trigonal ZnHg5S2Te4 [P3m1]; PET-OMat-S (machine-learned potential); cell volume: 387.2 Å³; number of atoms in the cell: 12; volume per atom: 32.27 Å³
monoclinic ScK2SbTe4 [P2/m]; mBEEF; unit cell volume: 276.5 Å³; number of atoms in the cell: 8; volume per atom: 34.56 Å³
hexagonal Ta4C2PS [P-6m2]; r2SCAN+SOC; unit cell volume: 108.4 Å³; number of formula units Z: 1
hcp Os; rev-vdW-DF2; cell volume V: 28.28 Å³; number of atoms in the cell: 2
monoclinic In2Cu2S3Te [C2]; PET-OMat-S (machine-learned potential); volume of the unit cell: 381.2 Å³; number of formula units Z: 2
tetragonal Ga3CuP2Te2 [P-4m2]; DFT (r2SCAN); volume of the unit cell: 188.4 Å³; number of formula units Z: 1; volume per atom: 23.55 Å³
GeHfO4 [Cmmm]; revPBE; unit-cell volume (12 atoms): 137.7 Å³; volume per atom: 11.47 Å³
trigonal SiSbBr [P3m1]; rev-vdW-DF2; cell volume: 80.04 Å³; number of atoms in the cell: 3
CaIrIn [Pnma]; MACE-MPA-0 (machine-learned potential); cell volume V (12 atoms): 269.3 Å³
tetragonal VSrP2 [I4/mmm]; DFT (PBEsol); unit cell volume (Z = 4): 302.5 Å³
monoclinic Ir2Ru4WTa [C2/m]; r2SCAN+SOC; unit-cell volume (16 atoms): 230.2 Å³; volume per atom: 14.39 Å³
trigonal Lu3C2I [P-3m1]; PET-OMAD-S (machine-learned potential); conventional cell volume: 110.0 Å³; number of formula units Z: 1